Computed values

We ran r2SCAN on anatase titania and found that its volume of the conventional unit cell (12 atoms) is 137.5 Å³.
We ran r2SCAN on YPd2Sb (space group Fm-3m) and found that its volume of the conventional unit cell (Z = 4) is 310.7 Å³.
When LiMoO3 (space group Cc) is calculated with r2SCAN+U, the volume of the conventional unit cell (20 atoms) is 204.4 Å³.
We ran vdW-DF2 on In2Al4As3Bi3 (space group P3m1) and found that its volume of the conventional unit cell (12 atoms) is 392.7 Å³.
We ran SOGGA on Cs2NiCl5 (space group I4mm) and found that its volume of the conventional unit cell is 500.0 Å³ and its number of formula units Z is 2.
When Mg2CuGaSe4 (space group I-42m) is calculated with PET-OMat-S (machine-learned potential), the volume of the conventional unit cell (16 atoms) is 395.1 Å³.
When LaYTa2O8 (space group P2) is calculated with SevenNet-l3i5+D3(BJ) (machine-learned potential), the volume of the conventional unit cell (Z = 1) is 157.2 Å³ and the volume per atom is 13.10 Å³.
We ran PBEsol on SnAu2GeP4 (space group I-42m) and found that its volume of the conventional unit cell is 346.7 Å³, its number of formula units Z is 2 and its volume per atom is 21.67 Å³.